Computed values

BaYAuSe3 [C2/m] by r²SCAN+rVV10 => magnetic moment 0.0 μB/atom
BaBiSbO6 [P312, No. 149] by DFT (PBEsol) => electron effective mass 0.48 m_e